Computed values

Crystal  Space group  Method  Result
Ba2BiTaSe6  Fm-3m, No. 225  GGA-PBEsol  cell volume V (Z = 4) 1191 Å³; volume per atom 29.77 Å³
Tl2PdF3Cl  Amm2  SevenNet-0 (machine-learned potential)  cell volume V (Z = 2) 326.3 Å³
Fe3Sb  Pm-3m, No. 221  GGA-PBE  cell volume V 56.47 Å³; number of formula units Z 1
Ru2GeHf  P4/mmm  GGA-PBEsol  cell volume V 60.02 Å³; number of atoms in the cell 4
In2BiSbS2  Cm, No. 8  r2SCAN+D3(BJ)  cell volume V 358.0 Å³; number of formula units Z 2; volume per atom 29.84 Å³
RbCuCaS2  Cmme, No. 67  HSE  cell volume V (Z = 4) 597.4 Å³
K2Ir3Sb3  P6_3/mcm, No. 193  r2SCAN+rVV10  cell volume V (Z = 2) 491.4 Å³
Mn5Co6Ge  Immm, No. 71  PET-OMat-S (machine-learned potential)  cell volume V 277.2 Å³; number of formula units Z 2
Ca2ScNbO6  P21/c  r²SCAN  cell volume V (20 atoms) 243.6 Å³
In2GaAs3  P3m1, No. 156  GGA-PBEsol  cell volume V 158.1 Å³; number of atoms in the cell 6
RuVSi4  P4/mmm, No. 123  SevenNet-0 (machine-learned potential)  cell volume V 89.01 Å³; number of formula units Z 1
LiPtF6  R-3, No. 148  r²SCAN  cell volume V (hexagonal axes) 294.4 Å³; number of atoms in the cell 24
Hf5ZrN5  C2/m, No. 12  r²SCAN  cell volume V 279.4 Å³; number of formula units Z 2
Ti2MnFeIr2Al2  P-4m2, No. 115  r²SCAN  cell volume V 111.4 Å³; number of formula units Z 1
Sc4Hf3TaN8  R-3m, No. 166  r²SCAN  cell volume V (hexagonal axes) 541.9 Å³; number of atoms in the cell 48
GeSi2N4  Imma, No. 74  PET-OMAD-S (machine-learned potential)  cell volume V (Z = 4) 247.7 Å³